Simulation summary

Formula & Symmetry & Case & Theory & Remark & Result \\
\hline
β-Al$_{2}$Ca$_{3}$N$_{4}$ & - & calcium-on-aluminum antisite & hybrid DFT (HSE06) & further charges may be stable & E(-1/0) - E$_{VBM}$ 0.94 eV; E$_{CBM}$ - E(-1/0) 2.81 eV \\
GaMgAgF$_{6}$ & No. 163 & - & DFT (r2SCAN) & - & average electron effective mass 0.54 mₑ \\
SrY2S4 & Cmcm & - & r2SCAN + SOC & - & relaxation-time-normalized electrical conductivity of the undoped crystal parallel to the a axis at 900 K 0.00029 ×10¹⁸ per Ω m s; undoped electrical conductivity over relaxation time along the b axis at 900 K 0.00014 ×10¹⁸ per Ω m s; c-axis electrical conductivity per relaxation time σ/τ of the undoped material at 900 K 0.00010 ×10¹⁸ per Ω m s \\
AcCuSeO6 & P312 & - & DFT (r2SCAN) & - & lowest q = 0 optical phonon frequency ν$_{opt}$ (minus sign if imaginary) 103.1 1/cm \\
CsRbNaP & P63mc & - & GW (G₀W₀@PBE) & - & calculated electronic band gap 0.87 eV \\
ScHTe & No. 187 & - & DFT (r2SCAN) & - & first-order pressure coefficient of the electronic gap -10.3 meV/GPa; calculated dE_g/d ln V 0.83 eV; calculated volume deformation potential of the minimum direct band gap 0.46 eV; bulk modulus 80.4 GPa \\
Mo$_{2}$Hf$_{3}$C$_{2}$N$_{3}$ & No. 160 & - & hybrid DFT (HSE06) & - & atomic volume 11.4 Å3/atom \\
HfZr2MoN4 & Pmmm & - & sX-LDA & - & calculated electronic band gap 0.00 eV \\
Sr4N2S & Cmcm & - & HSE06 + SOC & - & relaxation-time-normalized electrical conductivity of the undoped crystal parallel to the a axis at 900 K 0.0020 ×10¹⁸ per Ω m s; undoped electrical conductivity over relaxation time along the b axis at 900 K 0.0017 ×10¹⁸ per Ω m s; c-axis electrical conductivity per relaxation time σ/τ of the undoped material at 900 K 0.0018 ×10¹⁸ per Ω m s \\
Zn$_{2}$MgS$_{3}$ & No. 36 & n-type carriers & HSE06 + SOC & - & maximum power factor per unit relaxation time (PF/τ) at room temperature 1.9 ×10¹⁰ W/(m K² s); maximum power factor per unit relaxation time (PF/τ) at 600 K 5.4 ×10¹⁰ W/(m K² s); maximum power factor per unit relaxation time (PF/τ) at 900 K 9.6 ×10¹⁰ W/(m K² s) \\
Sc3AlO6 & R-3 & O 1s core level, reference: IrO2, in space group 136 & DFT (r2SCAN) & - & electron binding energy with the valence band edge E$_{v}$ taken as zero 527.75 eV; core-level binding energy shift -2.25 eV; initial-state shift -4.12 eV; screening contribution to ΔE$_{B}$ 1.87 eV \\
SrK$_{2}$Br$_{4}$ & No. 55 & - & r2SCAN+rVV10 & - & nearest-neighbour Sr–Br distance 2.99 angstrom; nearest-neighbour K–Br distance 3.25 angstrom \\